formula	space group	case	method	remark	result
tetragonal CuAg₂	P4/nmm	-	DFT-r2SCAN	-	interband contribution to ε_2 at 3 eV 3.6; interband contribution to ε_2 at 5 eV 4.2
tetragonal Sr₅O₄	I4/m	-	DFT-r2SCAN	-	Pugh's ductility index (B/G) 1.52; speed of sound (longitudinal) 5.25 km s⁻¹; transverse sound velocity 3.11 km s⁻¹; Debye sound velocity v_D 3.44 km s⁻¹; T_Debye 377 K; minimum lattice contribution to the thermal conductivity 0.86 W/m-K
triclinic Y₄PdO₇	P-1	-	DFT-HSE06	-	calculated energy band gap 3.0 eV
tetragonal SrTi₂Ir₂	I4/mmm	-	DFT-r2SCAN	-	ρλ along the worst axis 20.8 ×10⁻¹⁶ Ω m²
tetragonal BaIrSn₃	I4mm	-	DFT-r2SCAN	metallic, and in good metals electrons carry most of the heat	Pugh's ductility index (B/G) 2.07; speed of sound (longitudinal) 3.76 km s⁻¹; transverse sound velocity 2.04 km s⁻¹; Debye sound velocity v_D 2.27 km s⁻¹; T_Debye 226 K; minimum lattice contribution to the thermal conductivity 0.49 W/m-K
rhombohedral Li₃CeU₃Se₈	R-3m	-	r2SCAN+rVV10	-	formation energy per atom -1.6 eV/atom
tetragonal BaSrAg₂Te₂F₂	P4mm	Ag vacancy, in the growth limit that most favours this defect	r2SCAN with HSE06 band edges	-	defect formation energy of the 0 charge state for E_F at the valence band edge 0.85 eV; defect formation energy of the -1 charge state for E_F at the valence band edge 0.92 eV
rhombohedral SrLaAsSe	R3m	Se vacancy, in the growth limit that most favours this defect	r2SCAN+rVV10 with HSE06 band edges	further charges may be stable	defect formation energy of the +2 charge state for E_F at the valence band edge -1.68 eV; defect formation energy of the +1 charge state for E_F at the valence band edge -0.99 eV
triclinic C₁₄H₈AgN₃O₃	P-1	-	r2SCAN+rVV10	-	CBM effective mass 1.40 m₀
rhombohedral Cu₃NbTeSe₃	R3m	-	r2SCAN shifted to the HSE06 gap	-	zero-frequency electronic refractive index 2.79; high-frequency relative permittivity 7.80; refractive index at 589 nm 3.17; Δn (long-wavelength limit) 0.070; Δn at 589 nm 0.113; optical absorption edge at 1 μm⁻¹ (direct transitions only) 2.58 eV
rhombohedral Y₂Ta₂Rh₃	R-3m	-	DFT-r2SCAN	-	average volume per atom 21 Å³ per atom
rhombohedral Sr₆YAl(BO₃)₆	R-3	O vacancy, 18f site, fractional coordinates 0.01, 0.26, 0.2	r2SCAN with HSE06 band edges	-	zero-phonon line for hole capture in charge state 0 3.60 eV; lattice relaxation energy for hole capture by the 0 charge state 1.37 eV; avg. phonon energy (h⁺ capture at q = 0) 91 meV; Huang–Rhys factor S (lower bound, hole capture, q = 0) 15.1; crossing-point barrier for nonradiative multiphonon hole capture by the center in charge state 0 0.91 eV; PL peak position for radiative hole capture by the 0 charge state 2.23 eV
monoclinic K₂PmDySe₄	P2/m	-	r2SCAN+rVV10	4f levels left out	energy above the hull (EAH) 3 meV atom⁻¹; ρ_calc 4.98 g/cm^3
monoclinic Mg₂Ga₂Te₅	C2	temperature: 300, grain: 50, mass of: Mg, mass: 112.0	Boltzmann equation in the hybrid HSE06, with Mg's mass set to 112	-	average lattice thermal conductivity at 300 K for a grain size of 50 nm (BTE, HSE06, atomic mass of one element changed) 1.19 W/m-K
BeCdGe2P4	I-4	-	DFT-HSE06	-	calculated minimum direct energy gap 2.01 eV; calculated E_g (with SOC) 1.69 eV
triclinic SrY₂Si₃O₁₀	P-1	CB electrons	r2SCAN with spin–orbit coupling	-	maximum S²σ/τ at 300 K 2.9 ×10¹⁰ W/(m K² s); maximum S²σ/τ at 600 K 7.4 ×10¹⁰ W/(m K² s); maximum S²σ/τ at 900 K 11 ×10¹⁰ W/(m K² s)